Calculated properties

- Ni (nickel): revTPSS volume of the conventional unit cell 41.42 Å³, number of atoms in the cell 4
- monoclinic HgMgAs₂O₇ (C2): PBE+D3 (remark: doubtful: the cell isn't fully relaxed) unit-cell volume (44 atoms) 586.4 Å³
- GaP (gallium phosphide): r²SCAN volume of the conventional unit cell 162.1 Å³, number of atoms in the cell 8
- monoclinic ZnMg₂CdS₃Se (Cm): GGA-PBEsol conventional cell volume 367.4 Å³, number of formula units Z 2
- rhombohedral Pt₂PdSe₆ (R3̄): r²SCAN+rVV10 cell volume (hexagonal axes) 554.7 Å³, number of formula units Z 3
- FeCo3Ni8 (P-31m): MEAM (force field) conventional cell volume (Z = 1) 133.0 Å³
- orthorhombic Sb2Se3 (Pnma): r²SCAN+rVV10 unit cell volume 556.0 Å³, number of atoms in the cell 20
- brucite MgH₂O₂: rev-vdW-DF2 unit cell volume (Z = 1) 40.10 Å³
- La3Ag3Al2 (P21/m): r²SCAN volume of the unit cell 805.8 Å³, number of formula units Z 4, volume per atom 25.18 Å³
- monoclinic MgLuF₅ (C2/c): GGA-PBEsol cell volume 382.8 Å³, number of atoms in the cell 28
- orthorhombic SnSi₁₁ (C222): PET-OMat-S (machine-learned potential) volume of the unit cell (Z = 2) 395.6 Å³
- orthorhombic Al₂GaPdRh₂Hf₃ (Amm2): GGA-PBEsol unit cell volume (18 atoms) 298.9 Å³
- tetragonal Bi₂Ca₄O (I4/mmm): r²SCAN+rVV10 conventional cell volume (Z = 2) 364.7 Å³
- orthorhombic BaNiF₄ (barium nickel fluoride) (Cmc2₁): r²SCAN volume of the conventional unit cell 347.0 Å³, number of formula units Z 4, volume per atom 14.46 Å³
- Rh2Ge (I4/mmm): r²SCAN unit cell volume 83.28 Å³, number of formula units Z 2, volume per atom 13.88 Å³
- tetragonal Cs₄SeTe (P4/mmm): LDA unit-cell volume 293.1 Å³, number of formula units Z 1
- tetragonal AuPt (P4/mmm): PET-OMAD-S (machine-learned potential) cell volume 31.76 Å³, number of formula units Z 1, volume per atom 15.88 Å³
- rhombohedral ZnMgSe₂ (R3̄m): SCAN cell volume (hexagonal axes) 234.9 Å³, number of atoms in the cell 12
- orthorhombic Ge₂C (C222₁): SevenNet-0 (machine-learned potential) (remark: doubtful: it relaxed to a cell whose proportions differ from the given one's by over 8%) conventional cell volume (24 atoms) 377.8 Å³, volume per atom 15.74 Å³
- orthorhombic Al₃GaP₃N (Amm2): HSE volume of the conventional unit cell 284.5 Å³, number of formula units Z 2
- monoclinic EuKGeS₄ (P2₁): B3LYP unit cell volume (Z = 2) 396.6 Å³
- tetragonal Pt₆CrMo (P4/mmm): r²SCAN conventional cell volume 121.2 Å³, number of atoms in the cell 8, volume per atom 15.15 Å³
- AgHg2InSeS3 (Cm): GGA-PBEsol volume of the unit cell (Z = 2) 407.7 Å³, volume per atom 25.48 Å³
- hexagonal GaCu₃ (P6₃/mmc): r²SCAN unit-cell volume (8 atoms) 97.28 Å³, volume per atom 12.16 Å³
- NdRu2CP (Cmcm): SevenNet-0 (machine-learned potential) volume of the unit cell (20 atoms) 308.4 Å³, volume per atom 15.42 Å³
- tetragonal SnHgK₂Se₄ (I4̄2m): r²SCAN+rVV10 unit cell volume (16 atoms) 448.5 Å³
- orthorhombic In₃Co₃Ir₃HfLu₂ (Imm2): PET-OMat-S (machine-learned potential) (remark: not the ground state) cell volume V (24 atoms) 405.2 Å³
- TaNbC2 (P-3m1): LDA cell volume 45.24 Å³, number of formula units Z 1, volume per atom 11.31 Å³
- orthorhombic Pd₃Cs₂S₄ (Fmmm): GGA-PBEsol volume of the unit cell (Z = 4) 934.9 Å³
- rhombohedral CdZnC₂O₆ (R3̄): r²SCAN volume of the unit cell (hexagonal axes) 310.8 Å³, number of atoms in the cell 30
- CrB-type PtHf: PET-OMat (a learned potential that was trained on PBE), at its own relaxed structure and not DFT's volume of the conventional unit cell (Z = 4) 151.2 Å³, volume per atom 18.90 Å³
- orthorhombic NaHSe (sodium hydrogen selenide) (Pmn2₁): r²SCAN unit cell volume (Z = 2) 116.6 Å³